First-principles data

r2SCAN shifted to the HSE06 gap gives RbYbZrF₇ (Cmcm, no. 63) a refractive index extrapolated to infinite wavelength of 1.80, an electronic part of the relative permittivity (ε_el) of 3.24, an index of refraction n for 589 nm light of 2.15, a static electronic birefringence of 0.433, a birefringence (λ = 589 nm) of 0.623 and a direct absorption onset at α = 1 μm⁻¹ of 1.78 eV.

r2SCAN+rVV10 predicts that C₆H₄AgNO₂ (P2₁/c, no. 14) has a second-order elastic constant C44 of 3.6 GPa, a second-order elastic constant C55 of 15.4 GPa, a second-order elastic constant C66 of 4.3 GPa, a second-order elastic constant C15 of 6.8 GPa, a second-order elastic constant C25 of -0.1 GPa and a second-order elastic constant C35 of 7.9 GPa.

r2SCAN predicts that HfTaC (P3m1, no. 156) has a total spin magnetic moment with spin-orbit coupling of 0.33 μB per formula unit.

PBEsol gives Cs4MgCdPb2 (C2/m) (remark: doubtful: the gap is so narrow that the bands may be inverted) an electron band mass of 0.18 m_e.